{"formula": "CaZr2Pd9", "sg": "P4/mmm", "xc": "DFT-r2SCAN", "permittivity at 633 nm (ε1)": 25, "permittivity at 633 nm (ε2)": 36}